Formula	Symmetry	Case	Theory	Average volume per atom [Å3/atom]
NiNb₂	Cmmm	Amm2 ordering	PBEsol	15
Cu₂Ba₂PSbF₂	P4mm	-	SevenNet-l3i5 (machine-learned potential)	22
Cu2CdGeTe4	I-42m	at 1.5 GPa	r²SCAN	28
Br₂ICl	C2/m	-	PET-OMAD-S+D3(BJ) (machine-learned potential)	29
AlGaAsSb	Pmm2	-0.8% biaxial strain parallel to (001)	LDA	25
La₂STeH₂	P3̄m1	uniaxial [11̄00] strain of +3%	r²SCAN	21
Tl₃KCs₂Br₆	C2/m	-	r2SCAN+rVV10	38
NbZnLaSrO₆	P1	-	SevenNet-0 (machine-learned potential)	13